{"formula": "tetragonal Al₂MgN₄Si", "sg": "I-42m", "xc": "at 0 K, r2SCAN", "maximum r_ij^S [pm/V]": 0.88, "best-direction ratio of clamped n³r to the dielectric constant along the field [pm/V]": 0.91, "maximum clamped electro-optic figure of merit n³r [pm/V]": 7.6}